First-principles data

crystal	space group	system	theory	remark	result	expt.
BaNiF4	Cmc21	at 300 K	r²SCAN+U	-	intragrain lattice thermal conductivity along a for a grain size of 100 nm 1.5 W m-1 K-1; intragrain lattice thermal conductivity along b for a grain size of 100 nm 0.92 W m-1 K-1; single-grain lattice thermal conductivity κl (c axis, 100 nm grain) 1.2 W m-1 K-1	-
Ta2MoPt	P4/mmm	-	r2SCAN meta-GGA	-	5d-projected local density of states at the Fermi level per eV per tantalum atom 0.94; 4d-projected local density of states at the Fermi level per eV per molybdenum atom 0.33; 5d-projected local density of states at the Fermi level per eV per platinum atom 0.51	-
Th(SeO3)(SeO4)	P2_1/c, No. 14	-	r²SCAN shifted to the HSE06 gap	-	long-wavelength refractive index 1.84; high-frequency dielectric constant 3.39; n at 589 nm 1.87; Δn (long-wavelength limit) 0.038; optical anisotropy Δn (589 nm) 0.041; Abbe's number 43	-
Sc2SiO5	I41/amd	-	r²SCAN + SOC	-	r2SCAN-calculated gap including spin-orbit effects 3.23 eV	-
MnPd6Bi	P4/mmm	-	r2SCAN meta-GGA	-	minimum Mn–Pd interatomic distance 2.76 Å; first-neighbor distance r(Pd–Pd) 2.76 Å; minimum Pd–Bi interatomic distance 2.84 Å	-
B2O3	Imm2, No. 44	temperature: 300	Boltzmann equation in the hybrid HSE06	-	average lattice thermal conductivity at 300 K from the Boltzmann transport equation (HSE06) 153.51 W m-1 K-1; phonon thermal conductivity κph at 300 K in the direction of poorest heat conduction, calculated with HSE06 107.9 W m-1 K-1; ratio of largest to smallest principal lattice thermal conductivity at 300 K from the phonon Boltzmann equation at the HSE06 level 2.05; mean frequency-normalised phonon linewidth at 300 K from HSE06 Boltzmann transport 0.35 %; wave-like tunneling fraction of κL at 300 K from the Boltzmann transport equation with HSE06 0.12 %	B2O3 (amorphous): thermal conductivity 0.58 W/(m K) (300 K)
Sr12Ga6Al	Im-3, No. 204	-	r2SCAN meta-GGA	-	4d-projected local density of states at the Fermi level per eV per strontium atom 0.67; 4s-projected local density of states at the Fermi level per eV per gallium atom 0.032; 4p-projected local density of states at the Fermi level per eV per gallium atom 1.25; 3p-projected local density of states at the Fermi level per eV per aluminum atom 1.46	-
P42/nmc ZrO2(001) on Fm-3m TaC(100)	-	-	r²SCAN+rVV10	this method missed its lab check	electronic contribution to the film's out-of-plane dielectric constant 4.75	-
CaPd2Zn2	P4/mbm, No. 127	Ag-for-Pd substitution, 1-in-12 replacement	DFT (PBEsol)	-	ΔE_sub 1.11 eV	-
Sr12RhBi6	R-3, No. 148	-	r²SCAN+rVV10	-	saturation magnetization 0.012 T; Fermi-level spin polarization -19 %	-
Ba2Pd6AuGe	C2/m, No. 12	-	r2SCAN meta-GGA	-	real relative permittivity (n² − k²) at 633 nm 2.5; imaginary part of the dielectric constant at a wavelength of 633 nm 20	-
ZnNiSiO4	Cmcm	-	r²SCAN+U	-	elastic constant C44 81.9 GPa; elastic constant C55 39.0 GPa; elastic constant C66 67.2 GPa	-
Fr2NaUCl6	Fm-3m, No. 225	-	r²SCAN+U	-	formation enthalpy -2.26 eV per atom	-
NaPrCu2F8	I422	-	r2SCAN meta-GGA	-	minimum Cu–F interatomic distance 1.89 Å; minimum Pr–F interatomic distance 2.39 Å; minimum Na–F interatomic distance 2.42 Å	-
Rb2BaCl6	P-1, No. 2	-	r²SCAN+rVV10	-	shear modulus 8 GPa; Young's modulus 22 GPa	-
Ag2GeS3	Imm2, No. 44	holes	HSE06 + SOC	-	thermopower at 300 K for a doping level of 1e+18 cm⁻³ 562 μV K⁻¹; thermopower at 300 K for a doping level of 1e+19 cm⁻³ 365 μV K⁻¹; thermopower at 300 K for a doping level of 1e+20 cm⁻³ 177 μV K⁻¹; thermopower at 300 K for a doping level of 1e+21 cm⁻³ 33 μV K⁻¹	-
LaYGaSn	Amm2	-	r2SCAN meta-GGA	-	maximum ρλ over the transport axes 165 ×10⁻¹⁶ Ω m²	-
In4HgTe3	P2/c, No. 13	neutral In vacancy (next to 1 Hg and 5 Te), 32 atoms per supercell, pure elements as reference	DFT (PBEsol)	-	formation enthalpy 0.62 eV	-
Na4Cu(P3O9)2·4H2O	P-1, No. 2	-	r2SCAN meta-GGA	-	bulk modulus B0 36 GPa	-
Cr4SiSe8	F-43m, No. 216	-	r2SCAN meta-GGA	-	mean atoms-in-molecules (AIM) charge on Cr 1.23 e; mean atoms-in-molecules (AIM) charge on Si 1.99 e; mean atoms-in-molecules (AIM) charge on Se -0.86 e	-
interface between rhodium germanide and zinc oxide (000-1)	-	-	r2SCAN meta-GGA	-	areal energy density of the interface 1.52 J m⁻²	-
Sr3Ca5Mn4Fe4O24	Cm, No. 8	-	r²SCAN+U	-	net magnetic moment μ 0.55 Bohr magnetons per atom	-
ReAl2	Fddd	-	r2SCAN meta-GGA	the magnetic order is undecided	maximum magnetic moment on an individual atom 0.40 μ_B; saturation magnetization 0.14 T; modulus of the electron spin polarization P(EF) 25 %; energy of the lowest non-ferromagnetic order relative to the ferromagnetic state 5 meV per magnetic atom	-
Ba2LaMoO6	C2/m, No. 12	-	r²SCAN+U	-	first-order pressure coefficient of the electronic gap -9.3 meV/GPa; calculated volumetric deformation potential of the energy gap 1.19 eV; calculated change in the smallest direct energy gap per unit volumetric strain 0.90 eV; normalized volume derivative of the magnetic moment, (V/M)(dM/dV) 0.34; bulk modulus 128 GPa	-
BeNiHfS4	P4_122, No. 91	-	r²SCAN+rVV10	-	net magnetic moment μ 0.00 Bohr magnetons per atom	-
BaPdGe3	I4mm, No. 107	-	r2SCAN meta-GGA	-	wavelength of the reflectance dip 690 nm; dip reflectance 49 %	-
HfZrNi2	Amm2	-	r2SCAN meta-GGA	-	bulk modulus B0 155 GPa	-
Ti4TaZn5	P4/mmm, No. 123	-	r2SCAN meta-GGA	-	Ti-site μ_spin magnitude (incl. SOC) 0.79 μ_B	-
ZrO2	Pca21	O vacancy, site 4a at 0.13 0.43 0.36, in the growth that favours it most	r²SCAN with HSE06 band edges	further charges may be stable	formation energy in the +2 charge state with the Fermi level at the valence band maximum -6.48 eV; formation energy in the +1 charge state with the Fermi level at the valence band maximum -2.88 eV; formation energy in the 0 charge state with the Fermi level at the valence band maximum 1.17 eV; formation energy in the -1 charge state with the Fermi level at the valence band maximum 6.04 eV; formation energy in the -2 charge state with the Fermi level at the valence band maximum 10.95 eV	-
La3MnIn3Ge2	P-62m, No. 189	-	r2SCAN meta-GGA	-	bulk modulus B0 66 GPa	-
NiAuIn2	P-3m1, No. 164	(10-10) face, d_slab = 14.4 Å	HSE06 hybrid DFT	doubtful: it includes the strain energy of another functional's geometry	specific surface energy 0.81 J m⁻²	-
Mg3CdTe4	Pm-3m	-	PBEsol+SOC	-	polycrystalline longitudinal sound velocity 3.989 km/s; polycrystalline transverse sound velocity 2.221 km/s; θD^el 248.0 K	-